Compound; Symmetry; Theory; Remark; Result
melt-quenched amorphous silicon yttrium aluminum titanium oxynitride (Si0.45Y0.29Al0.21Ti0.05O1.065N0.457); -; r2SCAN; a learned potential made the glass; energy of formation per atom -2.635 eV atom⁻¹
Sc3RhIn2; Cmmm; r2SCAN; -; mass per unit volume 6.32 g/cc
NaHg2O2I; P6_222; r2SCAN+SOC; -; intrinsic Seebeck coefficient at 900 K with DOS scattering -921 μV/K
Cd5(PO4)3Cl; P6_3/m; r2SCAN; has imaginary modes; "most imaginary phonon frequency -14 cm-1; high-frequency edge of the phonon DOS 1128 cm-1"
I41/amd Sn(110) on P6/mmm LaCu2(10-10), fit 4; -; r2SCAN+rVV10; -; "work per unit area to separate the interface into two free surfaces 2.36 J m⁻²; minimum atom–atom distance between film and substrate 2.60 Å; work function difference (film minus the substrate) 0.410 eV"
Mg4ZnIn4; I4/mmm; r2SCAN; -; "L* value 95; colour parameter a* 0.00; yellowness (b*) -1; CIELAB chroma C* 1"
La3Rh2IrSn3; P-62m; r2SCAN; -; "zz component of the La electric-field-gradient tensor in its principal axis system 9.29 ×10²¹ V/m²; quadrupole asymmetry parameter for lanthanum 0.47; magnitude of e²qQ/h at the La site 46.3 MHz; highest ν_NQR(La) 9.69 MHz; zz component of the Rh electric-field-gradient tensor in its principal axis system 15.8 ×10²¹ V/m²; quadrupole asymmetry parameter for rhodium 0.00"
LaPd2F8; C2/m; r2SCAN; -; "Pd–F nearest-neighbor distance 1.94 Å; La–F nearest-neighbor distance 2.40 Å"